Simulation summary

* tetragonal AgTa2 (space group #139): r²SCAN D(E) averaged from about 0.2 eV below to about 0.2 eV above EF 0.561 states/eV per atom, mean magnitude of the group velocity on the Fermi surface 5.889 10⁵ m/s, direction-averaged ωp 5.916 eV, ħω_p,ab 6.347 eV, ωp ∥ c 4.943 eV, directionally averaged resistivity–mean free path product 9.724 10⁻¹⁶ Ω m²
* Ru2NiAl3 (space group P4/mmm), +1.6% uniaxial strain along [001]: HSE06 D(E) averaged from about 0.2 eV below to about 0.2 eV above EF 0.271 states/eV per atom
* tetragonal AgPd2W (space group #123), (001)-plane biaxial strain: -0.75%: LDA D(E) averaged from about 0.2 eV below to about 0.2 eV above EF 0.499 states/eV per atom, mean magnitude of the group velocity on the Fermi surface 5.387 10⁵ m/s
* tetragonal NbRu3TaTi (space group #99): HSE06 D(E) averaged from about 0.2 eV below to about 0.2 eV above EF 0.598 states/eV per atom
* tetragonal Ni4W (space group #87), (110)-plane biaxial strain: -3%: r²SCAN D(E) averaged from about 0.2 eV below to about 0.2 eV above EF 0.799 states/eV per atom, energy relative to the unstrained structure 26.65 meV/atom, half-trace of the in-plane stress tensor (compression negative) -12.85 GPa
* Ti2Nb2IrCu (space group P4/mmm), on the lattice of Zr2Ti2IrCu: r²SCAN-L D(E) averaged from about 0.2 eV below to about 0.2 eV above EF 1.142 states/eV per atom
* MnP-type PW (space group #62): r²SCAN D(E) averaged from about 0.2 eV below to about 0.2 eV above EF 0.366 states/eV per atom
* tetragonal Co4Ta5W (space group #123): PBEsol (remark: doubtful) D(E) averaged from about 0.2 eV below to about 0.2 eV above EF 1.065 states/eV per atom
* monoclinic Cu5NiPt4 (space group #12): PBEsol D(E) averaged from about 0.2 eV below to about 0.2 eV above EF 0.945 states/eV per atom, spin polarization ratio near the Fermi energy -13.06 %, modulus of rigidity (Hill average) 66.80 GPa, modulus of elasticity (Hill average) 181.9 GPa, maximum local spin moment 0.314 μB, Poisson's ratio (Voigt–Reuss–Hill average) 0.362
* trigonal Al3As2GaN2 (space group #156): HSE06 D(E) averaged from about 0.2 eV below to about 0.2 eV above EF 0.082 states/eV per atom
* (110) orthorhombic GaYZr2 surface (space group #63), slab thickness = 12.5 Å: HSE06 D(E) averaged from about 0.2 eV below to about 0.2 eV above EF 0.738 states/eV per atom
* PdNi2Sn4 (space group R-3m), at 12 GPa: PBEsol D(E) averaged from about 0.2 eV below to about 0.2 eV above EF 0.305 states/eV per atom
* orthorhombic AuPtVW (space group #47): HSE12s D(E) averaged from about 0.2 eV below to about 0.2 eV above EF 0.648 states/eV per atom, mean magnitude of the group velocity on the Fermi surface 3.906 10⁵ m/s
* orthorhombic PSc2Se (space group #59), +1.5% biaxial strain parallel to (001), zero out-of-plane strain: PBEsol D(E) averaged from about 0.2 eV below to about 0.2 eV above EF 0.346 states/eV per atom, energy relative to the unstrained structure 6.126 meV/atom, half-trace of the in-plane stress tensor (compression negative) 3.299 GPa
* tetragonal Ga2Hg2Sr (space group #129), (110)-plane biaxial strain: -2%: BEEF-vdW (remark: doubtful) D(E) averaged from about 0.2 eV below to about 0.2 eV above EF 0.357 states/eV per atom
* tetragonal EuFSbZn (space group #129): v2-sregTM D(E) averaged from about 0.2 eV below to about 0.2 eV above EF 2.134 states/eV per atom, spin polarization ratio near the Fermi energy 98.86 %, maximum local spin moment 6.554 μB
* tetragonal AuMgPdTa (space group #99): r²SCAN D(E) averaged from about 0.2 eV below to about 0.2 eV above EF 0.598 states/eV per atom, mean magnitude of the group velocity on the Fermi surface 5.371 10⁵ m/s
* orthorhombic CuNi2Ta (space group #47): LDA D(E) averaged from about 0.2 eV below to about 0.2 eV above EF 0.727 states/eV per atom, mean magnitude of the group velocity on the Fermi surface 3.554 10⁵ m/s
* (100) orthorhombic Ge3La3Pd surface (space group #44), slab thickness = 10.6 Å: HSE06 D(E) averaged from about 0.2 eV below to about 0.2 eV above EF 0.497 states/eV per atom
* (101) tetragonal GeIr3 surface (space group #140), slab thickness = 4.4 Å: r²SCAN D(E) averaged from about 0.2 eV below to about 0.2 eV above EF 0.924 states/eV per atom
* RhPtAl2 (space group Fm-3m): r²SCAN D(E) averaged from about 0.2 eV below to about 0.2 eV above EF 0.606 states/eV per atom, mean magnitude of the group velocity on the Fermi surface 5.135 10⁵ m/s, direction-averaged ωp 6.658 eV, directionally averaged resistivity–mean free path product 7.713 10⁻¹⁶ Ω m², energy relative to the I4/mmm phase 28.52 meV/atom
* tetragonal Cd2La2NSb2 (space group #139): mBEEF D(E) averaged from about 0.2 eV below to about 0.2 eV above EF 0.354 states/eV per atom
* SrMg2Au (space group Cmcm), (110) surface, 16.4 Å film: PBEsol (remark: doubtful) D(E) averaged from about 0.2 eV below to about 0.2 eV above EF 0.659 states/eV per atom
* monoclinic Ag7Pt3 (space group #12): r²SCAN D(E) averaged from about 0.2 eV below to about 0.2 eV above EF 0.328 states/eV per atom